Computed values

## CuAg3Pb2Te6 in P1
r2SCAN results
volume of the conventional unit cell (Z = 1): 400.3 Å³
volume per atom: 33.36 Å³

## Ca3Sr3As4P2 in P-62m
PBEsol results
volume of the unit cell (Z = 1): 322.3 Å³

## NpCl2F5 in P-1
r2SCAN+rVV10 results
unit-cell volume (Z = 1): 150.8 Å³

## MgHgCdS3 in P3m1
PET-MAD-S 1.6+D3(BJ) (machine-learned potential) results
unit cell volume: 292.1 Å³
number of atoms in the cell: 12

## BaSrZrSnO6 in I4/mmm
rigid-ion Morse (force field) results
unit cell volume (40 atoms): 567.7 Å³
volume per atom: 14.19 Å³

## ZrRuPdGa in I-4m2
rSCAN results
volume of the conventional unit cell (8 atoms): 126.5 Å³
volume per atom: 15.81 Å³

## TaRh6In5 in Cmmm
r2SCAN results
volume of the conventional unit cell: 393.4 Å³
number of atoms in the cell: 24

## CaHfN2 in Pmmn
BLYP results
volume of the unit cell: 131.5 Å³
number of formula units Z: 2

## In4NSb3 in P-4m2
LDA results
cell volume: 224.9 Å³
number of atoms in the cell: 8
volume per atom: 28.12 Å³

## NbWB in Cmcm
r2SCAN results
cell volume V (Z = 4): 154.8 Å³

## AgCuAl2 in Pmm2
PBE+D4 results
cell volume V (4 atoms): 58.94 Å³

## NbBr4F in I4/m
r2SCAN+rVV10 results
volume of the unit cell: 334.7 Å³
number of formula units Z: 2

## Sr3CaPt2Cu2Al8 in Cm
PET-OMat-S (machine-learned potential) results
cell volume: 686.9 Å³
number of atoms in the cell: 32

## HfNi2Zn in P4/mmm
r2SCAN+rVV10 results
unit cell volume: 54.57 Å³
number of atoms in the cell: 4
volume per atom: 13.64 Å³

## KBa3Bi4O12 in Im-3m
r2SCAN results
conventional cell volume: 647.2 Å³
number of atoms in the cell: 40

## RbBaHgBi in F-43m
WC results
unit-cell volume (16 atoms): 595.9 Å³